Simulation summary

Calculations on SnSr2O4 in #14 with MACE-MPA-0 (machine-learned potential) yield a conventional cell volume of 476.5 Å³ and a number of formula units Z of 4.